ordered ZnGeAs$_{1.5}$P$_{0.5}$ (#5), H at an interstitial site (H$_{\mathrm{i}}$), at the chemical potential limit most favorable to the defect / r2SCAN with HSE06 band edges / formation energy with the Fermi level at midgap 1.74 eV
MgTa$_{2}$Ir$_{3}$Sb$_{3}$ (#9), Ir-site vacancy (V$_{\mathrm{Ir}}$), under growth conditions most conducive to the defect, on the 4a site at (0.36, 0.41, 0.11) / r2SCAN with HSE06 band edges / formation energy with the Fermi level at midgap 1.59 eV
lithium metagermanate (#36), antisite Ge on the Li sublattice (Ge$_{\mathrm{Li}}$), at the chemical potential limit most favorable to the defect / r2SCAN with HSE06 band edges (remark: further charges may be stable) / formation energy with the Fermi level at midgap 1.32 eV
ordered CuAlTe$_{1.5}$Se$_{0.5}$ (#5), Cu-site vacancy (V$_{\mathrm{Cu}}$), at the chemical potential limit most favorable to the defect / r2SCAN+rVV10 with HSE06 band edges / formation energy with the Fermi level at midgap -0.27 eV
GeNb$_{2}$Te$_{4}$ (#14), Ge-site vacancy (V$_{\mathrm{Ge}}$), at the chemical potential limit most favorable to the defect / r2SCAN+rVV10 with HSE06 band edges (remark: further charges may be stable) / formation energy with the Fermi level at midgap 1.03 eV
Ca3(BO3)2 (R-3c), interstitial Ca, in the growth that favours it most / r2SCAN with HSE06 band edges (remark: further charges may be stable) / formation energy with the Fermi level at midgap 3.07 eV
bismuth(V) fluoride (#87), Sn incorporated on the Bi sublattice (Sn$_{\mathrm{Bi}}$), μ$_{i}$ fixed by the host's decomposition phases / r2SCAN+rVV10 with HSE06 band edges / formation energy with the Fermi level at midgap 1.35 eV
DyBi$_{2}$O$_{4}$I (#123), Mg incorporated on the Dy sublattice (Mg$_{\mathrm{Dy}}$), at the chemical potential limit most favorable to the defect / r2SCAN with HSE06 band edges / formation energy with the Fermi level at midgap 1.42 eV
Mg2InSbN4 (Pmn21), Mg on In's site, in equilibrium with the phases into which the crystal would decompose / r2SCAN with HSE06 band edges / formation energy with the Fermi level at midgap 0.96 eV
Ca3Cu2Zn2As4 (P-3m1), As vacancy, site 2d at 1/3 2/3 0.39, in the growth that favours it most / r2SCAN with HSE06 band edges (remark: further charges may be stable) / formation energy with the Fermi level at midgap 2.34 eV
Zr$_{3}$SiO$_{8}$ (#121), P incorporated on the Si sublattice (P$_{\mathrm{Si}}$), at the chemical potential limit most favorable to the defect / r2SCAN with HSE06 band edges (remark: further charges may be stable) / formation energy with the Fermi level at midgap -0.86 eV
CaAs (#189), C incorporated on the As sublattice (C$_{\mathrm{As}}$), Wyck. 2e, frac. coords 0 0 0.29, defect's lowest-energy growth limit / r2SCAN+rVV10 with HSE06 band edges (remark: further charges may be stable) / formation energy with the Fermi level at midgap 3.54 eV
ordered AgGa$_{0.5}$Al$_{0.5}$S$_{2}$ (#82), Mg incorporated on the Ga sublattice (Mg$_{\mathrm{Ga}}$), at the chemical potential limit most favorable to the defect / r2SCAN with HSE06 band edges (remark: further charges may be stable) / formation energy with the Fermi level at midgap 0.12 eV
sinoite (disilicon dinitride oxide), Cu incorporated on the Si sublattice (Cu$_{\mathrm{Si}}$), at the chemical potential limit most favorable to the defect / r2SCAN with HSE06 band edges / formation energy with the Fermi level at midgap 5.20 eV
CsCuS4 (P212121), interstitial H, in the growth that favours it most / r2SCAN+rVV10 with HSE06 band edges / formation energy with the Fermi level at midgap 0.92 eV
HgCd2Te2Se (Cmc21), Li on Cd's site, in the growth that favours it most / r2SCAN+rVV10 with HSE06 band edges / formation energy with the Fermi level at midgap 0.46 eV
CuSbS$_{3}$ (#148), F incorporated on the S sublattice (F$_{\mathrm{S}}$), at the chemical potential limit most favorable to the defect / r2SCAN+rVV10 with HSE06 band edges (remark: further charges may be stable) / formation energy with the Fermi level at midgap 0.72 eV
Bi$_{2}$Se$_{2}$S (#160), H at an interstitial site (H$_{\mathrm{i}}$), at the chemical potential limit most favorable to the defect / r2SCAN+rVV10 with HSE06 band edges / formation energy with the Fermi level at midgap 0.69 eV
AgZn$_{2}$InS$_{4}$ (#121), antisite In on the Zn sublattice (In$_{\mathrm{Zn}}$), at the chemical potential limit most favorable to the defect / r2SCAN with HSE06 band edges / formation energy with the Fermi level at midgap -0.03 eV
Bi$_{2}$In$_{4}$S$_{9}$ (#165), Pb incorporated on the Bi sublattice (Pb$_{\mathrm{Bi}}$), at the chemical potential limit most favorable to the defect / r2SCAN with HSE06 band edges / formation energy with the Fermi level at midgap 0.34 eV
lutetium orthotantalate (#88), Mg incorporated on the Lu sublattice (Mg$_{\mathrm{Lu}}$), at the chemical potential limit most favorable to the defect / r2SCAN with HSE06 band edges / formation energy with the Fermi level at midgap 0.37 eV
KLaSiS4 (P21/m), S vacancy, site 4f at 0.5 0.0 0.23, in the growth that favours it most / r2SCAN+rVV10 with HSE06 band edges (remark: further charges may be stable; The perfect crystal gains by a distortion that a defect or a carrier set off in another calculation, so it is probably unstable at 0 K, and these numbers are for the undistorted form) / formation energy with the Fermi level at midgap 1.35 eV
Cu$_{2}$BeSiS$_{4}$ (#121), S-site vacancy (V$_{\mathrm{S}}$), at the chemical potential limit most favorable to the defect / r2SCAN with HSE06 band edges / formation energy with the Fermi level at midgap 1.85 eV
RhSF (#156), F-site vacancy (V$_{\mathrm{F}}$), at the chemical potential limit most favorable to the defect / r2SCAN+rVV10 with HSE06 band edges (remark: further charges may be stable) / formation energy with the Fermi level at midgap 1.35 eV
chalcopyrite Ga$_{0.5}$Al$_{0.5}$N, Si incorporated on the Al sublattice (Si$_{\mathrm{Al}}$), at the chemical potential limit most favorable to the defect / r2SCAN with HSE06 band edges / formation energy with the Fermi level at midgap -0.53 eV
Ag2InGaO4 (P-3m1), In vacancy, in equilibrium with the phases into which the crystal would decompose / r2SCAN with HSE06 band edges (remark: further charges may be stable) / formation energy with the Fermi level at midgap 4.61 eV
cristobalite-like GeSe2 (I-42d), F on Se's site, in the growth that favours it most / r2SCAN+rVV10 with HSE06 band edges / formation energy with the Fermi level at midgap 1.12 eV
yttrium molybdate (#32), antisite Mo on the Y sublattice (Mo$_{\mathrm{Y}}$), 4c position, (x, y, z) = (0.19, 0.5, 0.47), growth chemical potentials minimizing the defect's E$_{form}$ / r2SCAN with HSE06 band edges / formation energy with the Fermi level at midgap 1.07 eV
SnSiSe$_{3}$ (#14), Sb incorporated on the Sn sublattice (Sb$_{\mathrm{Sn}}$), at the chemical potential limit most favorable to the defect / r2SCAN+rVV10 with HSE06 band edges (remark: further charges may be stable) / formation energy with the Fermi level at midgap 0.62 eV
ordered MgSe$_{0.5}$S$_{0.5}$ (#166), S-site vacancy (V$_{\mathrm{S}}$), at the chemical potential limit most favorable to the defect / r2SCAN with HSE06 band edges / formation energy with the Fermi level at midgap 0.56 eV
O3-NaRhO$_{2}$, Na-site vacancy (V$_{\mathrm{Na}}$), at the chemical potential limit most favorable to the defect / r2SCAN with HSE06 band edges (remark: further charges may be stable) / formation energy with the Fermi level at midgap -0.08 eV
ZnGaAsS (#160), O incorporated on the As sublattice (O$_{\mathrm{As}}$), at the chemical potential limit most favorable to the defect / r2SCAN with HSE06 band edges / formation energy with the Fermi level at midgap 1.77 eV